Calculated properties

Formula; Space group; System; Theory; Orientationally averaged κ_ph at room temperature from the BTE with a machine-learned force field and an artificial mass for one element [W/(m·K)]; Largest eigenvalue of the κ_l tensor at room temperature (Peierls–Boltzmann equation, machine-learned force field, mass of one species rescaled) [W/(m·K)]; Smallest eigenvalue of κ_lat (MLIP, phonon BTE, T = 300 K, one element's mass altered) [W/(m·K)]; Ratio of maximum to minimum directional lattice thermal conductivity at room temperature from the Boltzmann transport equation with a machine learning potential and a modified atomic mass for one element; Average κ_L at room temperature without isotope scattering (MLIP, BTE, one element's mass altered) [W/(m·K)]; Phonon ⟨Γ/ω⟩ at room temperature (MLIP, BTE, modified mass for one element) [%]
NiPtTeO6; P312; temperature: 300, mass of: Ni, mass: 24.3; Boltzmann equation in PET-OMat, on a structure that the potential relaxed and DFT didn't, with Ni's mass set to 24.3; 13.27; 16.86; 6.09; 2.77; 13.53; 1.29
HgCdZnS3; Imm2; temperature: 300, mass of: S, mass: 24.0; Boltzmann equation in PET-MAD, on a structure that the potential relaxed and DFT didn't, with S's mass set to 24; 1.54; 2.08; 0.61; 3.41; 1.58; 3.71